r2SCAN predicts that La₂Rh₄PtSb₃ [P-4m2] has a reflectance at a wavelength of 450 nm of 44 %, a reflectance at a wavelength of 550 nm of 48 %, a reflectance at a wavelength of 633 nm of 52 % and a reflectance at a wavelength of 650 nm of 53 %.
r2SCAN predicts that Mg₄CuGa₅ [I4] has a reflectance at a wavelength of 450 nm of 71 %, a reflectance at a wavelength of 550 nm of 67 %, a reflectance at a wavelength of 633 nm of 67 % and a reflectance at a wavelength of 650 nm of 67 %.
r²SCAN+rVV10 gives SrAu₂Sb₂ [P4/nmm] a reflectance at a wavelength of 450 nm of 47 %, a reflectance at a wavelength of 550 nm of 51 %, a reflectance at a wavelength of 633 nm of 47 % and a reflectance at a wavelength of 650 nm of 46 %.
r2SCAN predicts that Mg₆GaSi₂ [Immm] has a reflectance at a wavelength of 450 nm of 70 %, a reflectance at a wavelength of 550 nm of 66 %, a reflectance at a wavelength of 633 nm of 67 % and a reflectance at a wavelength of 650 nm of 68 %.